Simulation summary

MoY3Lu3As2 in P-62m; PBEsol; magnetic moment: 0.00 μB/formula unit
Mn4Sr7O13 in P21/c; r2SCAN+U; net magnetic moment: 0.00 μB per formula unit
HfScSi2 in Amm2; r2SCAN; net magnetic moment: 0.00 μB per formula unit
Re4VTa5 in P4/mmm; r2SCAN; magnetic moment per formula unit: 0.00 μB
Ga3Co4Ge in P4/mmm; r2SCAN; net moment per formula unit: 2.37 μB
Bi2MnBa3O9 in P-3m1; PBEsol (remark: other calculations of this phase find no net moment); net magnetic moment: 3.20 μB/formula unit
Pd2CuGa in Cmcm; r2SCAN; magnetic moment: 0.00 μB/formula unit
KH4F5 in I-42m; PBE; total spin moment per formula unit: 0.00 μB
CsPdF6 in R-3; r2SCAN+rVV10; net magnetic moment: 1.00 μB/formula unit
tetragonal SrTiO3 in I4/mcm; r2SCAN+rVV10; total spin moment per formula unit: 0.00 μB
Pt2MnTe6 in C2/m; r2SCAN+rVV10; total spin moment: 3.28 μB/formula unit
AlCrSe3 in Cmc21; r2SCAN; magnetic moment: 3.0 μB per formula unit
TiScO3 in R-3; r2SCAN+U; net moment: 0.00 μB/formula unit
Li2Zn3P2H2 in Pmm2; r2SCAN; magnetic moment per formula unit: 0.00 μB
Cu2LiO2 in Pnma; r2SCAN+U; total spin moment: 0.00 μB/formula unit
CrSb3Se6S2 in C2/m; HSE06 (remark: another spin order may be lower); net magnetic moment: 2.66 μB per formula unit
Cs2ThI3Cl3 in R3; r2SCAN; net magnetic moment: 0.00 μB/formula unit
Ni5PdPtFe in P4/mmm; LDA (remark: another spin order may be lower); net magnetic moment: 6.27 μB per formula unit
Co5Pt3SiGe3 in P3m1; LDA (remark: another spin order may be lower); magnetic moment: 1.26 μB per formula unit
Gd2O3 in R-3c; AM05+U+SOC (remark: other calculations of this phase find no net moment); total magnetic moment per formula unit: 13.91 μB
RuTiBaO6 in P312; r2SCAN (remark: other calculations of this phase find no net moment); magnetic moment: 2.00 μB/formula unit
Ba3Sr4O7 in Immm; r2SCAN; net magnetic moment: 0.00 μB/formula unit
NiZr3O in Cmcm; r2SCAN; net moment per formula unit: 0.00 μB
Cd2ZrLi in Fm-3m; r2SCAN; net magnetic moment: 0.00 μB per formula unit